Computed values

NaPd2Ge2 (No. 139)
functional: DFT (r2SCAN)
nearest neighbours (Pd–Ge): 2.49 Å
nearest neighbours (Na–Ge): 3.27 Å

C9H7Mo2N7O6 (P-1)
functional: r2SCAN+rVV10
nearest neighbours (N–H): 1.03 Å
nearest neighbours (C–H): 1.08 Å
nearest neighbours (C–N): 1.30 Å
nearest neighbours (N–N): 1.31 Å
nearest neighbours (C–C): 1.38 Å
nearest neighbours (Mo–O): 1.69 Å

Pt9Cu2In (No. 123)
functional: DFT (r2SCAN)
nearest neighbours (Pt–Cu): 2.72 Å
nearest neighbours (Pt–Pt): 2.73 Å
nearest neighbours (Pt–In): 2.78 Å

Ca2Pt4Ge3Si (No. 115)
functional: DFT (r2SCAN)
nearest neighbours (Pt–Ge): 2.47 Å
nearest neighbours (Pt–Si): 2.47 Å
nearest neighbours (Ca–Ge): 3.25 Å